DFT results

According to r2SCAN meta-GGA, Hg1 Mg2 S1 Te3 Zn1 (Pmm2) has a unit cell volume of 238.4 Å³ and a number of formula units Z of 1. According to rev-vdW-DF2, Hf3 S6 Se4 Zr2 (P3m1) has a volume of the conventional unit cell of 351.0 Å³, a number of formula units Z of 1 and a volume per atom of 23.40 Å³. According to r2SCAN meta-GGA, F6 K1 Os1 (R-3) has a conventional cell volume (hexagonal axes, Z = 3) of 351.1 Å³. According to r2SCAN meta-GGA, C8 Sn2 Ti7 V2 (P-3m1) has a conventional cell volume of 221.9 Å³, a number of atoms in the cell of 19 and a volume per atom of 11.68 Å³. At the r2SCAN+rVV10 level, Ba9S2Br14 (P-3) shows a unit cell volume (Z = 1) of 983.2 Å³ and a volume per atom of 39.33 Å³. According to r2SCAN meta-GGA, Co5 Mg1 Ti4 (R-3m) has a unit cell volume (hexagonal axes, Z = 3) of 398.1 Å³. According to DFT (PBE), AlB2-type HfB2 (P6/mmm) has a unit cell volume (Z = 1) of 29.70 Å³ and a volume per atom of 9.899 Å³. According to DFT (PBE), Ag1 Al2 Pt1 Ru2 (P4mm) has a conventional cell volume (6 atoms) of 88.80 Å³. According to DFT (PBEsol), Al1 Co3 Pt1 (Imm2) has a cell volume V (10 atoms) of 119.7 Å³. At the r2SCAN meta-GGA level, Au2Si3Bi (P-1) shows a unit cell volume (72 atoms) of 1547 Å³. At the DFT (PBE) level, rock-salt PbSe (Fm-3m) shows a volume of the conventional unit cell of 240.2 Å³ and a number of atoms in the cell of 8. According to r2SCAN+rVV10, S3 V1 (P21/m) has a unit-cell volume of 142.5 Å³ and a number of formula units Z of 2.